## monoclinic HfO2 (P21/c), interstitial Mg, in the growth that favours it most
r²SCAN with HSE06 band edges results
remark: further charges may be stable
formation energy at the VBM for charge state +2: -5.56 eV
formation energy at the VBM for charge state +1: -0.75 eV

## Li4SrSb2 (R-3m, #166)
DFT-PBEsol results
volume: 22.5 Å³/atom

## AuSbF6 (P-1, #2)
r²SCAN shifted to the HSE06 gap results
lowest photon energy with direct absorption coefficient α_dir ≥ 1 μm⁻¹: 3.22 eV
calculated optical absorption onset relative to E_g: 0.25 eV
lowest photon energy with direct absorption coefficient α_dir ≥ 10 μm⁻¹: 7.45 eV
direct optical absorption coefficient α at λ = 589 nm: 0.00 per μm
η_max of an ideal 0.5 μm thick solar cell (direct transitions only): 2.5 %

## Ge3Si2 (Imma, #74)
AM05 results
heat of formation: 0.02 eV atom⁻¹

## SnSb2Te4 (R-3m, #166)
r²SCAN+rVV10 results
valence-band separation E_v1 − E_v2: 0.70 eV

## cubic inverse perovskite Sr3SiO
hybrid DFT (HSE06) results
remark: doubtful: it includes the strain energy of another functional's geometry
heat of formation: -1.35 eV atom⁻¹

## HgZn2Se3(010) (Cc, #9), film 18.5 angstroms in thickness
HSE03 results
calculated direct band gap: 1.582 eV

## IrGe2 (I4/mcm)
DFT (r2SCAN) results
unscreened Drude plasma energy: 5.69 eV
minimum unscreened ħω_p over polarizations: 4.83 eV
energy of the lowest plasmon mode: 19.60 eV
absorptance averaged over the solar spectrum in the opaque limit: 43 %
T_lum (film thickness 10 nm): 26 %
bandwidth of hyperbolic dispersion: 0.00 eV

## trigonal FeGa2S4
r²SCAN+rVV10 results
max. atomic-sphere spin moment m_s: 3.43 μB

## Al3PAs2(010) (Imm2, #44), film 6.0 angstroms in thickness
WC results
surface electron affinity (EA): 5.01 eV

## HfNb2Ga2 (P4/mbm, #127)
DFT (r2SCAN) results
average Bader volume of Hf: 16.3 Å3
average Bader volume of Nb: 17.5 Å3
average Bader volume of Ga: 17.9 Å3

## Ag2ScZr2S6 (P-31m)
DFT (r2SCAN) results
electron occupation of the 4d subshell per silver atom: 9.8
normalized first moment of the occupied Ag 4d projected density of states about E_F: -4.62 eV
electron occupation of the 3d subshell per scandium atom: 1.7
electron occupation of the 4d subshell per zirconium atom: 2.7
electron occupation of the 3p subshell per sulfur atom: 4.7
normalized first moment of the occupied S 3p projected density of states about E_F: -4.28 eV